DFT results

Crystal	Symmetry	Case	Method	Remark	Surface semi-local DFT ionization potential (IP) [eV]	Surface electron affinity (semilocal DFT) [eV]	expt.
(001)-oriented Li3As4O12 surface	P-1, triclinic	-	r²SCAN+rVV10	-	9.41	8.56	-
TlBO3	Pnma	(100) surface	r²SCAN+rVV10	about 0.4 eV less on a face of like energy	7.32	6.10	-
monoclinic GaTe	C2/m	(20-1) surface	r²SCAN+rVV10	-	4.92	3.62	GaTe (C2/m): surface ionisation energy = 4.95 eV